Within the study of adsorption in HSE06+D4 (starting from r²SCAN's structures), the (011) face of jimboite (Mn3(BO3)2) is found to have an adsorption energy of OH by HSE06+D4 of 0.20 eV.